Computed values

Au3AgSn3 [R-3] by PET-MAD-S 1.6 (machine-learned potential) → unit-cell volume (hexagonal axes, 42 atoms) 996.4 Å³